Simulation summary

crystal  symmetry  case  functional  electron work function [eV]
Ge3NiY  #65  (001) facet, NiGe2 termination above YGe  DFT (r2SCAN)  5.07
HgIn  #166  (10-11) facet  r2SCAN+rVV10  4.06